formula  space group  method  result
Al4SnGeSi2O14  Cm  GGA-PBE  cell volume V 489.5 Å³; number of atoms in the cell 44
CsCl-type RuSi  Pm-3m  PET-OMat-S (machine-learned potential)  unit cell volume 25.31 Å³; number of atoms in the cell 2; volume per atom 12.65 Å³
Hf3S4  C2/m  PET-MAD-S 1.6 (machine-learned potential)  volume of the conventional unit cell 271.2 Å³; number of formula units Z 2
WAl3  Fmmm  PET-OMAD-S (machine-learned potential)  unit cell volume 238.2 Å³; number of atoms in the cell 16
InGeSiAs  I212121  r²SCAN  unit cell volume (Z = 4) 392.5 Å³
Sn5Si6Ge  P1  MACE-MPA-0 (machine-learned potential)  unit cell volume 281.3 Å³; number of formula units Z 1; volume per atom 23.44 Å³
MnNiSeTe  P3m1  PET-OMat-S (machine-learned potential)  volume of the unit cell (Z = 1) 75.15 Å³
HgSc2Zr  P4/mmm  r²SCAN  unit cell volume (4 atoms) 90.75 Å³
TiRuFeGe  F-43m  r²SCAN  cell volume V 206.7 Å³; number of formula units Z 4
Cs2Hg3I8  Cm  vdW-DF3-opt2  unit cell volume (Z = 2) 1144 Å³
Ba2Sr2Hf3Nb4O15  P4/mbm  r²SCAN  cell volume V (Z = 2) 711.9 Å³; volume per atom 13.69 Å³
Sr2HfPt4Ga3  P-4m2  LDA  unit cell volume 193.1 Å³; number of formula units Z 1
Ca6Si2SO  C2/m  GGA-PBEsol  volume of the conventional unit cell (20 atoms) 471.6 Å³
cubic SrSnO3  -  LDA  unit-cell volume 64.52 Å³; number of formula units Z 1
Sb2Te3  R-3m  PBE+D3(BJ)  unit-cell volume (hexagonal axes) 471.7 Å³; number of formula units Z 3
Ba7YO8  Fm-3m  r2SCAN+rVV10  unit cell volume (Z = 4) 1263 Å³
Si3GeS4Se4  P1  SevenNet-l3i5+D3(BJ) (machine-learned potential)  conventional cell volume 292.4 Å³; number of atoms in the cell 12
V4CoAuC2  P-6m2  r²SCAN  conventional cell volume (Z = 1) 93.36 Å³
Nb3Ni2  P63/mmc  MS0  unit cell volume (10 atoms) 162.1 Å³; volume per atom 16.21 Å³
Sr2Au6Sn  Fm-3m  r²SCAN  unit cell volume (Z = 4) 857.5 Å³
TiSiO4  Cmmm  r²SCAN  volume of the conventional unit cell 109.1 Å³; number of atoms in the cell 12
SrZnSi2N4  I-4  PET-OMAD-S+D3(BJ) (machine-learned potential)  cell volume 182.5 Å³; number of atoms in the cell 16
TiTaTe4  P2/m  r2SCAN+rVV10  unit cell volume 167.9 Å³; number of atoms in the cell 6
NbRhSb  P63mc  r²SCAN  unit cell volume 107.2 Å³; number of formula units Z 2
FrInO  Cmce  r2SCAN+rVV10  unit cell volume 665.5 Å³; number of formula units Z 8; volume per atom 27.73 Å³
GeSiO4  P21212  PET-OMAD-S (machine-learned potential)  unit-cell volume 101.4 Å³; number of formula units Z 2; volume per atom 8.452 Å³
Ga2SnGeS6  Fdd2  LDA  unit-cell volume 3571 Å³; number of formula units Z 16
PbGe4Se5  Immm  r²SCAN  unit cell volume 475.0 Å³; number of formula units Z 2
ZrNiAgSi2  I-4m2  AM05  volume of the conventional unit cell 149.7 Å³; number of formula units Z 2
Li2Ti3VN6  C2/m  GGA-PBEsol  unit cell volume 212.2 Å³; number of formula units Z 2
Cu2Ag6In  Immm  GGA-PBEsol  unit cell volume 288.4 Å³; number of atoms in the cell 18
MgZr4Cu  P4/mmm  GGA-PBEsol  conventional cell volume (Z = 1) 123.2 Å³; volume per atom 20.53 Å³